First-principles data

Br$_{3}$FPdRb$_{2}$ [#38] / r2SCAN+rVV10 / average Bader volume of Rb 26.6 Å3 / average Bader volume of Pd 22.3 Å3 / average Bader volume of Br 37.0 Å3 / average Bader volume of F 16.0 Å3
MnCoRuSn [F-43m], 119Sn Mössbauer spectrum / r2SCAN / Sn isomer shift relative to CaSnO$_{3}$ or SnO$_{2}$ 1.24 mm/s / Sn quadrupole splitting -0.20 mm/s / principal EFG component V$_{zz}$ at the Sn site 2.46 ×10²¹ V/m² / asymmetry parameter of the electric field gradient at Sn 0.00
Sr2FeRhO6 [R-3] / r2SCAN+U / principal EFG component V$_{zz}$ at the Rh site 0.27 ×10²¹ V/m² / asymmetry parameter of the electric field gradient at Rh 0.00 / principal EFG component V$_{zz}$ at the O site 9.51 ×10²¹ V/m² / asymmetry parameter of the electric field gradient at O 0.05 / O quadrupolar coupling magnitude 5.89 MHz / highest O NQR frequency 1.77 MHz
O$_{12}$Tb$_{6}$Tc [#148] / r2SCAN (remark: 4f levels left out) / ΔE$_{hull}$ 0.0 meV per atom / density ρ 7.98 g/cm³ / M$_{tot}$ (excl. 4f) 1 μB per formula unit
AlMoV$_{14}$ [#65] / r2SCAN / average Bader volume of V 13.2 Å3 / average Bader volume of Mo 19.5 Å3 / average Bader volume of Al 14.7 Å3
LiNi2AtO6 [R3] / HSE06 / theoretical smallest direct gap 1.74 eV / theoretical electronic band gap E$_{g}$ with SOC included 1.69 eV
NaSe$_{2}$Sm [#166], Fe-on-Sm substitution / HSE06 (remark: 4f levels left out) / transition level ε(0/1+) measured from the VBM 0.03 eV / transition level ε(0/1+) measured down from the CBM 2.51 eV / transition level ε(1−/0) measured from the VBM 0.98 eV / transition level ε(1−/0) measured down from the CBM 1.56 eV
thortveitite-type In2Ge2O7 [C2/m], +2.4% shear strain between [100] and [010] / MACE-MPA-0 (machine-learned potential) / total energy per atom referenced to zero strain 1.115 meV per atom / shear stress σ$_{s}$ 1.101 GPa
AgO$_{2}$Ra [#123] / r2SCAN / plasma frequency ω$_{p}$ 4.11 eV / square root of the mean-square Fermi velocity 8.71 ×10⁵ m/s / ρ$_{0λ}$ product 25.4 ×10⁻¹⁶ Ω m² / minimum plasma frequency 0.29 eV / maximum plasma energy ħω_p 5.03 eV / figure of merit ρλ along the optimal transport axis 16.9 ×10⁻¹⁶ Ω m²
WN2 [Fd-3m], interstitial N, in equilibrium with the phases into which the crystal would decompose / r2SCAN with HSE06 band edges (remark: further charges may be stable) / energy of defect formation with the Fermi level at the gap centre 1.64 eV
WPdPt [Cmcm] / PBEsol / density of states N(E) averaged over approximately E$_{F}$ ± 0.2 eV 0.615 states/eV per atom / G$_{H}$ 123.3 GPa / modulus of elasticity (Hill average) 325.3 GPa / Poisson's ratio (Hill) 0.318 / longitudinal wave velocity of the polycrystalline aggregate 5.045 km s⁻¹ / aggregate shear-wave velocity V$_{S}$ 2.604 km s⁻¹
Bi3ScSe3Te3 [R3m] / r2SCAN+rVV10 / hole effective mass (harmonic mean over directions) 0.871 m_e